{"compound": "In₃Na₇Se₈", "space_group": "P1̄", "method": "r2SCAN+rVV10", "cell volume [Å³]": 928.1, "number of atoms in the cell": 36}
{"compound": "Zr₂Se₃S₃", "space_group": "Pm", "method": "r2SCAN+D4", "unit-cell volume [Å³]": 181.3, "number of atoms in the cell": 8}